Simulation summary

CsRbGd2S4 (space group P-6m2) was studied in r2SCAN+rVV10, where its conventional cell volume equals 227.0 Å³ and its number of formula units Z equals 1.
NbTe2Cl5 (space group P-1) was studied in r2SCAN+rVV10, where its conventional cell volume (16 atoms) equals 450.4 Å³ and its volume per atom equals 28.15 Å³.
BaPt2As (space group Fddd) was studied in DFT-PBEsol, where its conventional cell volume equals 871.5 Å³, its number of formula units Z equals 8 and its volume per atom equals 27.24 Å³.
diamond cubic Si (space group Fd-3m) was studied in MS2, where its conventional cell volume (8 atoms) equals 160.4 Å³.
Mg2ZrPd (space group P4/mmm) was studied in DFT (LDA), where its conventional cell volume (4 atoms) equals 71.56 Å³.
La3Pd (space group Cmcm) was studied in r2SCAN+SOC, where its conventional cell volume equals 503.7 Å³ and its number of formula units Z equals 4.
Within HISS, Hf2ZrCrN2 (space group Amm2) (remark: doubtful) is found to have a conventional cell volume of 175.9 Å³ and a number of atoms in the cell of 12.
Within DFT-PBE, hexagonal TiB2 is found to have a conventional cell volume (3 atoms) of 25.70 Å³.
Within DFT-r2SCAN, KHgF3 (space group R3m) is found to have a conventional cell volume (hexagonal axes) of 290.1 Å³ and a number of formula units Z of 3.
Cu6InAl (space group P-6m2) was studied in DFT-r2SCAN, where its conventional cell volume equals 103.8 Å³ and its number of formula units Z equals 1.
Within PET-OMAD-S (machine-learned potential), Na3Ir3Se5S (space group Cm) is found to have a conventional cell volume (24 atoms) of 472.1 Å³.
Within DFT-PBEsol, SnPb5SeS5 (space group Pm) is found to have a conventional cell volume of 309.8 Å³ and a number of formula units Z of 1.
Within DFT-r2SCAN, U2FeP2 (space group P63/mmc) is found to have a conventional cell volume (Z = 2) of 191.4 Å³ and a volume per atom of 19.14 Å³.
Within r2SCAN+rVV10, BaRhH2 (space group Cmcm) is found to have a conventional cell volume (Z = 4) of 265.4 Å³.
SnHf2O6 (space group C222) was studied in DFT-PBEsol, where its conventional cell volume equals 434.5 Å³ and its number of atoms in the cell equals 18.
Within DFT-PBEsol, Zr2IrAl3 (space group P6_3/mmc) is found to have a conventional cell volume of 200.4 Å³ and a number of atoms in the cell of 12.
Within DFT (LDA), Janus SnSSe (space group P3m1) is found to have a conventional cell volume of 69.51 Å³ and a number of formula units Z of 1.
SiGe (space group Iba2) was studied in DFT (LDA), where its conventional cell volume (16 atoms) equals 307.5 Å³.
LiRh2Ge (space group Fm-3m) was studied in DFT-r2SCAN, where its conventional cell volume (Z = 4) equals 201.3 Å³.
Within PBE+U, Ag5Cr2Ni5O12 (space group C2) is found to have a conventional cell volume (48 atoms) of 536.2 Å³.
Within DFT (LDA), CaAl2C2 (space group P-3m1) is found to have a conventional cell volume of 62.65 Å³ and a number of formula units Z of 1.
Within DFT-PBE, Sn4SSeTe2 (space group Pmm2) is found to have a conventional cell volume of 239.0 Å³ and a number of formula units Z of 1.
Mg2PbP2 (space group P-4m2) was studied in PW91, where its conventional cell volume (Z = 1) equals 111.3 Å³.
TiCu3S4 (space group I-42m) was studied in PET-MAD-S 1.6 (machine-learned potential), where its conventional cell volume equals 290.8 Å³ and its number of atoms in the cell equals 16.